Compound	Space group	System	Functional	Cubic forces at classical thermal displacements percent of harmonic	Four phonon percent of heat carrying phonons scattering	Tunnelling percent of conductivity
PdAs2	C2/c	at 300 K	DFT-r2SCAN	15	11	0.00